Computed values

## orthorhombic perovskite AgNbO3 in No. 57
revPBE+D3 results
heat of formation: -1.74 eV atom⁻¹

## TiO(SO4) in No. 62, electron carriers
HSE06 with spin–orbit coupling results
thermopower S with 1e+18 carriers/cm³ at room temperature: -694 μV K⁻¹
thermopower S with 1e+19 carriers/cm³ at room temperature: -496 μV K⁻¹
thermopower S with 1e+20 carriers/cm³ at room temperature: -298 μV K⁻¹
thermopower S with 1e+21 carriers/cm³ at room temperature: -96 μV K⁻¹

## Tm3U2O10 in No. 12
r2SCAN+U results
heat of formation: -3.81 eV atom⁻¹

## MgZnIn in No. 187, (11-20) surface plane, film thickness 13.9 Å
r²SCAN results
average DOS within approximately ±0.2 eV of the Fermi level: 0.391 states/eV per atom

## Sr4CaF10 in No. 87, electron carriers
HSE06 with spin–orbit coupling results
thermopower S with 1e+18 carriers/cm³ at 600 K: -501 μV K⁻¹
thermopower S with 1e+19 carriers/cm³ at 600 K: -305 μV K⁻¹
thermopower S with 1e+20 carriers/cm³ at 600 K: -129 μV K⁻¹

## Sr2Ag4Zn3Ga in No. 115
r²SCAN results
energy width ΔE of the hyperbolic window: 0.00 eV
⟨ε_2^inter⟩ (800–2500 nm): 49

## ilmenite-type NiTiO3
MS2 results
heat of formation: -2.37 eV atom⁻¹
experiment: formation enthalpy -1202.4 kJ/mol (298 K)

## Cs2SiB4O9 in No. 5
r2SCAN with spin–orbit coupling results
valence-band spin splitting: 0.00 meV
spin-orbit-induced spin splitting in the conduction band: 0.00 meV